Computed values

When Sn in P63/mmc, #194 is calculated with DFT-LDA, the volume of the conventional unit cell (8 atoms) is 263.4 Å³ and the volume per atom is 32.93 Å³. When Nb3GaO9 in Pmma, #51 is calculated with r²SCAN, the volume of the conventional unit cell is 314.9 Å³, the number of formula units Z is 2 and the volume per atom is 12.11 Å³. We ran PET-OMat-S (machine-learned potential) on CrTa2N3 in P-62m, #189 and found that its volume of the conventional unit cell is 64.67 Å³, its number of formula units Z is 1 and its volume per atom is 10.78 Å³. When In2ScLa5N2 in I4/mmm, #139 is calculated with HISS, the volume of the conventional unit cell (20 atoms) is 509.8 Å³. We ran GGA-PBEsol on Al4OsFe in Pmc21, #26 and found that its volume of the conventional unit cell (Z = 2) is 160.0 Å³ and its volume per atom is 13.33 Å³. We ran r²SCAN on Cu3Au-type Zn3Mn and found that its volume of the conventional unit cell is 55.36 Å³ and its number of formula units Z is 1. When ZrGe2N4 in R3m is calculated with PET-OMAD-S+D3(BJ) (machine-learned potential), the volume of the conventional unit cell (hexagonal axes, 42 atoms) is 465.9 Å³ and the volume per atom is 11.09 Å³. We ran SevenNet-0 (machine-learned potential) on SrPdP in P-6m2 and found that its volume of the conventional unit cell is 66.80 Å³, its number of formula units Z is 1 and its volume per atom is 22.27 Å³. When IrV2Ba3O9 in P63/mmc, #194 is calculated with PBE+U, the volume of the conventional unit cell is 401.4 Å³, the number of formula units Z is 2 and the volume per atom is 13.38 Å³. We ran RPBE on AlSb in P4/mmm, #123 and found that its volume of the conventional unit cell is 45.83 Å³ and its number of atoms in the cell is 2. When PbCoIrMn in F-43m, #216 is calculated with r²SCAN, the volume of the conventional unit cell (16 atoms) is 248.0 Å³ and the volume per atom is 15.50 Å³. When HgCs2Se2 in Pbam, #55 is calculated with r²SCAN+rVV10, the volume of the conventional unit cell (10 atoms) is 399.5 Å³.